Computed values

r2SCAN+U gives NiTi2O2(PO4)2 [P21/c] a phonon free energy at 50 K of 90 meV/atom, a phonon free energy at 100 K of 89 meV/atom, a phonon free energy at 200 K of 83 meV/atom, a phonon free energy at 298 K of 70 meV/atom, a phonon free energy at 600 K of 0.0 meV/atom and a phonon free energy at 1000 K of -144 meV/atom.

r2SCAN+rVV10 predicts that PbZnS2 [Pmn21] (at a pressure of 1 GPa) has a lowest optical phonon frequency at Γ (imaginary shown as negative) of 17.87 cm^-1.